Calculated properties

triclinic V₂CaP₄O₁₄ (P1̄)
functional: PBE+U
volume of the unit cell (Z = 1): 265.4 Å³

orthorhombic HgCd₂S₃ (Cmc2₁)
functional: PET-OMAD-S (machine-learned potential)
volume of the unit cell (24 atoms): 598.3 Å³

chalcopyrite AlAgSe₂ (I4̄2d)
functional: hybrid DFT (HSE06)
volume of the unit cell: 395.8 Å³
number of formula units Z: 4

wurtzite CuI (P6₃mc)
functional: hybrid DFT (HSE06)
volume of the unit cell: 113.0 Å³
number of atoms in the cell: 4

orthorhombic Ti₄CN (Cmmm)
functional: DFT (PBEsol)
volume of the unit cell: 149.1 Å³
number of formula units Z: 2

tetragonal MgBa₂S₂Br₂ (I4/mmm)
functional: DFT (PBEsol)
volume of the unit cell (14 atoms): 396.1 Å³

orthorhombic Pb₃InY₂ (Cmmm)
functional: DFT (r2SCAN)
volume of the unit cell: 330.5 Å³
number of atoms in the cell: 12

trigonal Cu₃Sc₂KP₄ (P3m1)
functional: r²SCAN+rVV10
volume of the unit cell (10 atoms): 181.3 Å³

Ba2HoNbO6 (Fm-3m)
functional: DFT (r2SCAN)
volume of the unit cell: 600.8 Å³
number of formula units Z: 4

orthorhombic Al₃Ga₂InSb₆ (Pmm2)
functional: DFT (PBEsol)
volume of the unit cell (Z = 1): 357.6 Å³

tetragonal Cu₂TaYSi₄ (P4mm)
functional: PET-MAD-S 1.6 (machine-learned potential)
volume of the unit cell (8 atoms): 125.5 Å³

trigonal MoVSi₄C₆ (P3m1)
functional: hybrid DFT (HSE06)
volume of the unit cell: 130.1 Å³
number of formula units Z: 1

YGe2TaO8 (I-4)
functional: DFT (PBEsol)
volume of the unit cell (24 atoms): 252.3 Å³

zinc-blende SiGe (F4̄3m)
functional: DFT (PBE)
volume of the unit cell (8 atoms): 175.3 Å³

hexagonal Zn₂Ca₂SiGe (P6̄m2)
functional: DFT (r2SCAN)
volume of the unit cell: 128.0 Å³
number of atoms in the cell: 6

hexagonal ScTaS₂ (P6̄m2)
functional: PET-OMat-S (machine-learned potential)
volume of the unit cell: 80.21 Å³
number of atoms in the cell: 4

hexagonal Al₂Cu₄HfCa (P6̄m2)
functional: DFT (r2SCAN)
volume of the unit cell: 131.8 Å³
number of formula units Z: 1
volume per atom: 16.47 Å³

orthorhombic Ba₃PN (Pmc2₁)
functional: r²SCAN+rVV10
volume of the unit cell (Z = 2): 308.3 Å³

monoclinic ZnMgSe₂ (Cm)
functional: DFT (PBEsol)
volume of the unit cell: 387.3 Å³
number of atoms in the cell: 16

tetragonal Zn₃MgSe₄ (I4̄2m)
functional: PET-MAD-S 1.6 (machine-learned potential)
volume of the unit cell: 377.3 Å³
number of atoms in the cell: 16
volume per atom: 23.58 Å³

TiO₂(B) (C2/m)
functional: GFN1-xTB (tight binding)
volume of the unit cell: 253.7 Å³
number of atoms in the cell: 24

Zr2Pt2GaBi (I-42d)
functional: DFT (PBEsol)
volume of the unit cell: 502.5 Å³
number of atoms in the cell: 24
volume per atom: 20.94 Å³

monoclinic Sn₃Si₄Ge₂C₃ (Cm)
functional: hybrid DFT (HSE06)
volume of the unit cell: 441.0 Å³
number of atoms in the cell: 24

monoclinic Cu₂Te₂S (C2/m)
functional: DFT (r2SCAN)
volume of the unit cell (Z = 4): 453.1 Å³

TiMo3Si8 (Pm)
functional: DFT (r2SCAN)
volume of the unit cell (12 atoms): 171.2 Å³

orthorhombic Co₂Ca₂GeN (Immm)
functional: DFT (PBEsol)
volume of the unit cell (Z = 2): 199.7 Å³

monoclinic Bi₄Sb₃S (Pm)
functional: r²SCAN+rVV10
volume of the unit cell: 250.8 Å³
number of formula units Z: 1
volume per atom: 31.35 Å³

Co3Ir (Pm-3m)
functional: DFT (r2SCAN)
remark: doubtful
volume of the unit cell: 48.26 Å³
number of formula units Z: 1

monoclinic Pb₇O₇BBr₃ (C2/c)
functional: optB88-vdW
volume of the unit cell: 3152 Å³
number of formula units Z: 8

tetragonal NbTa₂C₂Si (I4mm)
functional: vdW-DF3-opt2
volume of the unit cell: 168.4 Å³
number of formula units Z: 2

hexagonal Ga₃Co₂ZnHf₃ (P6̄)
functional: PET-OMat-S (machine-learned potential)
volume of the unit cell: 142.8 Å³
number of formula units Z: 1

Lu (P63/mmc)
functional: PET-MAD-S 1.6 (machine-learned potential)
volume of the unit cell: 56.24 Å³
number of atoms in the cell: 2